Calculated properties

* Sr3CaMg3 [Cmmm, No. 65]: DFT-r2SCAN volume of the conventional unit cell (28 atoms) 1107 Å³, volume per atom 39.53 Å³